Calculated properties

YAlO3 (space group R-3c); GGA-PBE; unit-cell volume (hexagonal axes, Z = 6): 311.9 Å³
Ag-Ir-Ga compound Ag₂IrGa (space group I4/mmm); r²SCAN; unit-cell volume (Z = 4): 252.3 Å³; volume per atom: 15.77 Å³
L12 VPt₃; GGA-PBEsol; unit-cell volume: 57.76 Å³; number of formula units Z: 1
Cd2Re2O7 (space group Fd-3m); r²SCAN; unit-cell volume: 1071 Å³; number of atoms in the cell: 88; volume per atom: 12.17 Å³
ZnInAlSeTe₃ (space group P1); optB88-vdW; unit-cell volume (7 atoms): 219.8 Å³; volume per atom: 31.41 Å³
LaNb₂B₆ (lanthanum niobium boride) (space group Immm); r²SCAN; unit-cell volume: 205.2 Å³; number of formula units Z: 2; volume per atom: 11.40 Å³
ZrPtSe₄ (zirconium platinum selenide) (space group P3̄m1); r²SCAN+rVV10; unit-cell volume: 141.5 Å³; number of atoms in the cell: 6
LiSrGaP₂ (lithium strontium gallium phosphide) (space group I4̄m2); PET-OMat-S (machine-learned potential); unit-cell volume: 200.5 Å³; number of atoms in the cell: 10